[N12] LaZnGa in Imm2: ΔH_f = -0.59 eV per atom
[r2SCAN+rVV10 with HSE06 band edges] O7STe2 in Pmn21, C-on-O substitution, 4b site (0.24, 0.91, 0.87), under growth conditions most favorable to the defect (remark: further charges may be stable): formation energy E_f of the defect with charge +1 for a Fermi level at the top of the valence band = 2.42 eV, formation energy E_f of the defect with charge 0 for a Fermi level at the top of the valence band = 4.12 eV, formation energy E_f of the defect with charge -1 for a Fermi level at the top of the valence band = 7.08 eV
[r²SCAN] CCoCr2 in Pnma: volume = 10.0 Å³/atom
[r²SCAN] Sc3Ga4 in I4/mmm: number of 3d electrons per scandium atom in filled states = 1.9, centroid of the occupied Sc 3d PDOS (E_F = 0) = -1.75 eV, number of 4s electrons per gallium atom in filled states = 1.1, centroid of the occupied Ga 4s PDOS (E_F = 0) = -6.58 eV, number of 4p electrons per gallium atom in filled states = 2.4, centroid of the occupied Ga 4p PDOS (E_F = 0) = -2.78 eV